DFT results

Compound, Space group, Theory, Result
PbSnSSe, P3m1, PBEsol, volume of the conventional unit cell (Z = 1) 107.2 Å³
CoAg8, I4/mmm, PET-OMat-S (machine-learned potential), volume of the conventional unit cell (Z = 2) 308.6 Å³